monoclinic CsCoSe<sub>2</sub> in C2/m by DFT-LDA -> cell volume (8 atoms) 179.0 Å³
Cs2BeSiO4 in Imm2 by r2SCAN+rVV10 -> cell volume 282.6 Å³, number of atoms in the cell 16, volume per atom 17.66 Å³
V2CrMn3 in R-3m by HSE12s -> cell volume (hexagonal axes) 205.1 Å³, number of atoms in the cell 18, volume per atom 11.40 Å³
rhombohedral CdBe<sub>2</sub>Zn<sub>2</sub>Se<sub>5</sub> in R3m by HSE06 hybrid DFT -> cell volume (hexagonal axes, 30 atoms) 651.3 Å³
PbBiIO6 in P312 by r2SCAN meta-GGA -> cell volume (Z = 1) 145.2 Å³
LiYF4 in I41/a by r2SCAN meta-GGA -> cell volume 285.4 Å³, number of formula units Z 4, volume per atom 11.89 Å³
Ti5TaN6 in C2/m by r2SCAN meta-GGA -> cell volume 232.6 Å³, number of atoms in the cell 24
tetragonal HfZrV<sub>2</sub>Ge<sub>2</sub> in I4mm by HSE06 hybrid DFT -> cell volume (12 atoms) 198.4 Å³